- WMo3 [Cmmm, orthorhombic]: DFT (r2SCAN) room-temperature resistivity 5.6 μΩ cm
- Sr9O7 [P-3m1, trigonal]: DFT (PBEsol) room-temperature resistivity 62.0 μΩ cm
- Y3MgRh4 [R-3m]: DFT (r2SCAN) room-temperature resistivity 6.0 μΩ cm
- Ag6InSn [Fm-3m]: DFT (PBEsol) room-temperature resistivity 6.8 μΩ cm
- BaMg2AgAl [I4mm, tetragonal]: DFT (PBEsol) room-temperature resistivity 42.5 μΩ cm
- LaZnInGa2 [Imm2, orthorhombic], on the lattice of LaAuInGa2: DFT (r2SCAN) room-temperature resistivity 27.6 μΩ cm
- MoPt2 [Immm, orthorhombic]: DFT (PBEsol) room-temperature resistivity 14.2 μΩ cm
- Cu4Si [I4/m, tetragonal]: DFT (r2SCAN) room-temperature resistivity 5.7 μΩ cm
- ZrTaAlC [P6_3mc, hexagonal], on the lattice of TiTaAlC: DFT (PBEsol) room-temperature resistivity 12.4 μΩ cm
- NbTaW2Si2 [Fmm2, orthorhombic], on the lattice of HfTaW2Si2: DFT (r2SCAN) room-temperature resistivity 61.0 μΩ cm
- VWCN [P3m1], +0.8% uniaxial strain along [11-20]: DFT (PBEsol) (remark: doubtful) room-temperature resistivity 22.5 μΩ cm
- Ta3Pd [Cmmm, orthorhombic]: DFT (r2SCAN) room-temperature resistivity 24.6 μΩ cm
- La2Al2S [R-3m], on the lattice of La2Al2Se: DFT (PBEsol) room-temperature resistivity 50.8 μΩ cm
- BaAg2Zn3 [Cmcm, orthorhombic]: DFT (r2SCAN) room-temperature resistivity 37.1 μΩ cm
- CaMgPd [Pnma, orthorhombic]: DFT (r2SCAN) room-temperature resistivity 9.8 μΩ cm
- Y4Ga2N [I4/mmm]: DFT (PBEsol) (remark: doubtful) room-temperature resistivity 119.9 μΩ cm
- Y2Pt2In [P4/mbm, tetragonal]: DFT (r2SCAN) room-temperature resistivity 34.0 μΩ cm
- antiperovskite Fe3PdN: DFT (PBEsol) room-temperature resistivity 31.0 μΩ cm
- Ga4N3As [P3m1, trigonal], +1.5% biaxial strain in the (10-10) plane: DFT (PBEsol) room-temperature resistivity 52.5 μΩ cm
- MgScAuCu [F-43m, cubic], on the lattice of MgScIrCu: DFT (PBEsol) room-temperature resistivity 12.8 μΩ cm
- FeB-type hafnium monosilicide: PBEsol + SOC room-temperature resistivity 24.0 μΩ cm
- Sc2RuCo [Fm-3m]: DFT (r2SCAN) room-temperature resistivity 5.1 μΩ cm
- Hf2Cu2Si2AsP [P4mm]: DFT (r2SCAN) room-temperature resistivity 15.7 μΩ cm
- Mg2PdIn [P4/mmm, tetragonal]: DFT (r2SCAN) room-temperature resistivity 6.2 μΩ cm